First-principles data

When Ba₂GaIn₃O₈ [P3, no. 143] is calculated with PBEsol, the unit cell volume is 253.5 Å³ and the number of formula units Z is 1.
We ran PBEsol on LiMgNi₃Tb₃ [Cm, no. 8] and found that its volume of the unit cell is 318.9 Å³ and its number of formula units Z is 2.
We ran r2SCAN on DyMgAg [P-62m] and found that its conventional cell volume is 208.8 Å³, its number of atoms in the cell is 9 and its volume per atom is 23.20 Å³.
We ran PBEsol on TiRuAl2 [P-6m2] and found that its unit cell volume is 59.90 Å³ and its number of formula units Z is 1.
We ran SevenNet-0 (machine-learned potential) on Sn2OF5 [C2/m] and found that its unit cell volume (Z = 4) is 480.4 Å³ and its volume per atom is 15.01 Å³.
When ClIMg [P3̄m1, no. 164] is calculated with r2SCAN+rVV10, the unit-cell volume is 167.9 Å³ and the number of atoms in the cell is 6.
We ran r2SCAN on O₉RaSi₃Zr [P6̄c2, no. 188] and found that its cell volume V (Z = 2) is 409.9 Å³.
When BiCs₂I₆In [Fm3̄m, no. 225] is calculated with PET-OMAD-S (machine-learned potential), the cell volume (40 atoms) is 1878 Å³.
When YZn₅ [P6/mmm, no. 191] is calculated with SevenNet-l3i5 (machine-learned potential), the conventional cell volume is 103.3 Å³ and the number of atoms in the cell is 6.
When Br₅InU [C2/c, no. 15] is calculated with r2SCAN+U, the unit-cell volume (28 atoms) is 1109 Å³ and the volume per atom is 39.62 Å³.
We ran PBEsol on K₂PtSb₂ [Cmcm, no. 63] and found that its unit cell volume is 626.1 Å³ and its number of formula units Z is 4.
When MgN₄Zr₃ [I4/mmm, no. 139] is calculated with r2SCAN+D3(BJ), the cell volume V is 184.7 Å³ and the number of formula units Z is 2.